Computed values

According to MACE-MPA-0 (machine-learned potential), tetragonal ScNi2Si2 in I4/mmm, tetragonal has a conventional cell volume of 139.8 Å³ and a number of formula units Z of 2.

According to MEAM (force field), trigonal Ti5Ni7 in P-3m1, trigonal has a volume of the unit cell of 155.8 Å³ and a number of atoms in the cell of 12.

At the r2SCAN+rVV10 level, orthorhombic CsRb2VTe4 in P2_12_12_1, orthorhombic shows a volume of the conventional unit cell of 1325 Å³, a number of atoms in the cell of 32 and a volume per atom of 41.40 Å³.

According to MS2, CeRhIn5 in P4/mmm has a unit cell volume (Z = 1) of 161.3 Å³.

According to PBEsol, BaMoAsO6 in P312 (remark: doubtful) has a volume of the conventional unit cell (9 atoms) of 129.5 Å³.

According to r2SCAN-L, InAl2As3 in P3m1 has a cell volume V of 148.1 Å³ and a number of atoms in the cell of 6.

At the r²SCAN level, tetragonal Sc2ZrSi2 in P4/mbm, tetragonal shows a unit cell volume (10 atoms) of 191.6 Å³.

According to r²SCAN, W2Mn5SiB2 in P4/mbm has a unit cell volume of 212.2 Å³, a number of formula units Z of 2 and a volume per atom of 10.61 Å³.

According to PBEsol, B3 BeSe has a volume of the conventional unit cell (8 atoms) of 135.6 Å³.

At the r2SCAN+rVV10 level, orthorhombic NaMgF3 in Pnma, orthorhombic shows a unit cell volume (20 atoms) of 217.8 Å³.

At the r2SCANh level, rhombohedral Y4P3 in R-3m, rhombohedral shows a unit cell volume (hexagonal axes, 21 atoms) of 527.5 Å³ and a volume per atom of 25.12 Å³.

At the r²SCAN level, orthorhombic Li2SnTeO6 in Pnn2, orthorhombic shows a unit cell volume of 218.6 Å³ and a number of formula units Z of 2.

At the r2SCAN+U+rVV10 level, trigonal Mn3SBr7 in P3, trigonal shows a cell volume V (11 atoms) of 281.9 Å³.

According to HSE06, tetragonal SrRu2GeAs in I4mm, tetragonal has a volume of the conventional unit cell (Z = 2) of 189.7 Å³.

According to r²SCAN, YbAuSb in P63mc has a unit cell volume (6 atoms) of 144.5 Å³ and a volume per atom of 24.08 Å³.

According to PBEsol, orthorhombic HgPb2SnS4 in Cmmm, orthorhombic has a volume of the unit cell (Z = 2) of 382.0 Å³ and a volume per atom of 23.88 Å³.

At the HSE06 level, rhombohedral HfTaTi3Ir in R3m, rhombohedral shows a volume of the unit cell (hexagonal axes) of 311.4 Å³, a number of formula units Z of 3 and a volume per atom of 17.30 Å³.

According to r2SCAN+rVV10, trigonal CsHf2P3 in P-3m1, trigonal has a conventional cell volume (6 atoms) of 139.1 Å³ and a volume per atom of 23.19 Å³.

According to SCAN, hexagonal Ti4AlAsN2 in P-6m2, hexagonal has a conventional cell volume of 103.2 Å³ and a number of atoms in the cell of 8.

At the r²SCAN level, orthorhombic Pt2Co3Rh5Ni6 in Fmm2, orthorhombic shows a unit cell volume (64 atoms) of 798.9 Å³.

According to r2SCAN+rVV10, Mg24Zn7MoTe32 in P-42m has a cell volume (64 atoms) of 2060 Å³.

At the PBE level, tetragonal LiPbN in P4_2/mmc, tetragonal shows a conventional cell volume (Z = 2) of 105.6 Å³.

According to PBE+D3(BJ), orthorhombic TaMo3S8 in Imm2, orthorhombic has a unit cell volume of 421.6 Å³, a number of atoms in the cell of 24 and a volume per atom of 17.56 Å³.

At the PBEsol level, triclinic KNaSn2O3 in P1, triclinic shows a volume of the conventional unit cell (14 atoms) of 273.3 Å³.

At the r2SCAN+D3(BJ) level, hexagonal MoVS2Se2 in P-6m2, hexagonal shows a cell volume (6 atoms) of 113.6 Å³.

At the r²SCAN level, monoclinic Co6NiPt in C2/m, monoclinic shows a volume of the conventional unit cell of 182.9 Å³, a number of formula units Z of 2 and a volume per atom of 11.43 Å³.

According to HSE06, tetragonal BeHgSi2As4 in I-4, tetragonal has a conventional cell volume of 340.8 Å³, a number of atoms in the cell of 16 and a volume per atom of 21.30 Å³.

According to r²SCAN, rhombohedral Mg4Co4MnAl4Ge3O24 in R-3, rhombohedral has a conventional cell volume (hexagonal axes) of 2150 Å³ and a number of atoms in the cell of 240.

At the PBEsol level, HfZr4N in P-1 (remark: doubtful: it relaxed to a cell whose proportions differ from the given one's by over 8%) shows a unit-cell volume (12 atoms) of 230.8 Å³.

At the PBE level, orthorhombic K3SbS4 shows a unit-cell volume of 985.2 Å³, a number of atoms in the cell of 32 and a volume per atom of 30.79 Å³.

At the MACE-MPA-0 (machine-learned potential) level, trigonal Cd4Be2S3Se3 in P3m1, trigonal shows a cell volume (12 atoms) of 285.6 Å³.

According to r2SCAN+D3(BJ), γ-GaSe in R3m, rhombohedral has a unit cell volume (hexagonal axes) of 293.9 Å³, a number of atoms in the cell of 12 and a volume per atom of 24.50 Å³.